DFT results

r2SCAN predicts that Ba2TaO4 (space group I4/mmm) has a polarization-dependent reflectance difference (633 nm) of 9 points, an imaginary part of the interband dielectric function averaged over 800–2500 nm of 3.0, a volume-normalized absorption cross-section of a small spherical particle in water, averaged over λ = 700–1350 nm of 37.9 μm² per μm³ and a volume-normalized absorption cross-section of a small spherical particle in water, averaged over λ = 400–700 nm of 4.8 μm² per μm³.